Calculated properties

vacancy-ordered double perovskite Tl2ZrCl6 (space group Fm-3m) by r2SCAN+rVV10 -> total spin moment 0.00 μB per formula unit
GaFe7Ba8Si4O28 (space group P1, no. 1) by r2SCAN+U (remark: the magnetic order is undecided) -> total spin moment 5.00 μB per formula unit
VCoCsF6 (space group Imma, no. 74) by r2SCAN+U -> total spin moment 1.00 μB per formula unit
Cu2SiS3 (space group P2_1/c, no. 14) by r²SCAN -> total spin moment 0.00 μB per formula unit
BiPb2Te4 (space group R-3m, no. 166) by r²SCAN -> total spin moment 0.00 μB per formula unit
Au5Co2Si (space group Pbam, no. 55) by PBEsol+SOC (remark: another spin order may be lower) -> total spin moment 1.90 μB per formula unit
Li3YBi2 (space group P-3m1) by rev-vdW-DF2 -> total spin moment 0.00 μB per formula unit
RbCrCl3 (space group P3121) by r2SCAN+U -> total spin moment 4.0 μB per formula unit
Co4Fe (space group P-3m1, no. 164) by BEEF-vdW (remark: another spin order may be lower) -> total spin moment 8.65 μB per formula unit
MnTiCaSrO6 (space group Pmmm, no. 47) by PBE+U (remark: another spin order may be lower) -> total spin moment 3.0 μB per formula unit
WNbGaO6 (space group P2_1/c, no. 14) by r²SCAN -> total spin moment 0.00 μB per formula unit
In8CoSc2 (space group P4/mmm, no. 123) by r²SCAN -> total spin moment 0.00 μB per formula unit
post-perovskite calcium iridate by r²SCAN (remark: the magnetic order is undecided) -> total spin moment 0.00 μB per formula unit
ZnCr (space group Fd-3m, no. 227) by r²SCAN -> total spin moment 0.00 μB per formula unit
MgLa2O2 (space group I4/mmm, no. 139) by r²SCAN -> total spin moment 0.00 μB per formula unit
Cs2GeTeO6 (space group P-31c, no. 163) by r2SCAN+rVV10 -> total spin moment 0.00 μB per formula unit
Li2ZrGe2O7 (space group P-1) by r²SCAN -> total spin moment 0.00 μB per formula unit
YCoNi4 (space group P-6m2) by r²SCAN (remark: the magnetic order is undecided) -> total spin moment 3.15 μB per formula unit
Cu2PbCaF8 (space group I-4, no. 82) by r2SCAN+U -> total spin moment 0.00 μB per formula unit
VMnSi2 (space group P2_1, no. 4) by GGA-PBEsol (remark: another spin order may be lower) -> total spin moment 0.73 μB per formula unit
full-Heusler TlNa2Sb by r²SCAN -> total spin moment 0.00 μB per formula unit
Ni10PtFe (space group C2/m, no. 12) by optB86b-vdW (remark: another spin order may be lower) -> total spin moment 9.23 μB per formula unit
Cu3BS4 (space group I-42m, no. 121) by r²SCAN -> total spin moment 0.00 μB per formula unit
Ni6SiO8 (space group Fm-3m, no. 225) by r²SCAN -> total spin moment 0.00 μB per formula unit